## Mn2FeGa3 (Cmce)
DFT-r2SCAN results
remark: metallic, and in good metals electrons carry most of the heat
bulk over shear modulus: 1.62
longitudinal sound speed: 5.21 km/s
transverse sound speed: 3.03 km/s
mean sound speed: 3.36 km/s
Debye temperature: 419 K
minimum lattice thermal conductivity: 1.1 W/(m K)